Simulation summary

r²SCAN+rVV10 predicts that TlPtZrLi [F-43m] has a lowest optical phonon frequency at Γ of 130 cm^-1 and a frequency of the highest optical mode at the Γ point (LO–TO splitting included) of 363 cm^-1. r²SCAN+rVV10 predicts that Tl4HgTe2Se [Iba2] has a ΔHf of -0.30 eV per atom. r2SCAN meta-GGA gives AuAg2Gd6 [P-62m] a crystallographic density Dx of 8.91 g/cm³, a cohesive energy of 4.01 eV per atom and a Fermi-level density of states of 0.83 per eV per atom. r2SCAN meta-GGA predicts that AlBN2 [P-4m2] (remark: doubtful) has an orientationally averaged effective hole mass (harmonic average) of 0.710 m_e.